2H-GaAs was studied in r2SCAN, where its mean linear thermal expansivity at 1000 K equals 7.2 10⁻⁶/K and its mean linear thermal expansivity at 1300 K equals 7.2 10⁻⁶/K.
Within r2SCAN, LaRu₃B₂ (P6/mmm) is found to have a mean linear thermal expansivity at 100 K of 5.5 10⁻⁶/K, a mean linear thermal expansivity at 200 K of 8.0 10⁻⁶/K, a mean linear thermal expansivity at 300 K of 9.1 10⁻⁶/K, a mean linear thermal expansivity at 400 K of 9.7 10⁻⁶/K, a mean linear thermal expansivity at 500 K of 10.0 10⁻⁶/K and a mean linear thermal expansivity at 700 K of 10.4 10⁻⁶/K.
Within r2SCAN, YScO₃ (Ibca) is found to have a mean linear thermal expansivity at 100 K of 2.5 10⁻⁶/K, a mean linear thermal expansivity at 200 K of 6.0 10⁻⁶/K, a mean linear thermal expansivity at 300 K of 7.6 10⁻⁶/K, a mean linear thermal expansivity at 400 K of 8.4 10⁻⁶/K, a mean linear thermal expansivity at 500 K of 8.8 10⁻⁶/K and a mean linear thermal expansivity at 700 K of 9.2 10⁻⁶/K.
gamma-Nb4N3 (I4/mmm) was studied in r2SCAN, where its mean linear thermal expansivity at 100 K equals 3.6 10⁻⁶/K, its mean linear thermal expansivity at 200 K equals 5.8 10⁻⁶/K, its mean linear thermal expansivity at 300 K equals 7.0 10⁻⁶/K, its mean linear thermal expansivity at 400 K equals 7.6 10⁻⁶/K, its mean linear thermal expansivity at 500 K equals 7.9 10⁻⁶/K and its mean linear thermal expansivity at 700 K equals 8.3 10⁻⁶/K.
Ca2Rh5B4 (Fmmm) was studied in r2SCAN, where its mean linear thermal expansivity at 100 K equals 4.2 10⁻⁶/K, its mean linear thermal expansivity at 200 K equals 7.0 10⁻⁶/K, its mean linear thermal expansivity at 300 K equals 8.3 10⁻⁶/K, its mean linear thermal expansivity at 400 K equals 8.9 10⁻⁶/K, its mean linear thermal expansivity at 500 K equals 9.3 10⁻⁶/K and its mean linear thermal expansivity at 700 K equals 9.6 10⁻⁶/K.
BaGa₂B₂O₇ (Cmcm) was studied in r2SCAN, where its mean linear thermal expansivity at 1300 K equals 8.7 10⁻⁶/K.